Computed values

crystal  symmetry  method  remark  log moment slope with log volume  hydrostatic bulk modulus [GPa]
HoMnB₄  Pbam, No. 55  r²SCAN  4f moments left out  2.85  193
MnFeGe  Pnma, No. 62  r²SCAN  -  1.16  102
Sc₄FeAg₃  P4/mmm, No. 123  r²SCAN  -  1.56  82.6
NbCoNi₂  Amm2, No. 38  r²SCAN  -  8.24  208
EuZnGe  P63/mmc  r²SCAN  -  0.02  53.0
VMnP  P6̄2m, No. 189  r²SCAN  -  2.58  162
Mg6RuGa2  P-62m  r²SCAN  -  0.07  60.6
FePt12Zn3  P4/mmm  r²SCAN  -  0.72  238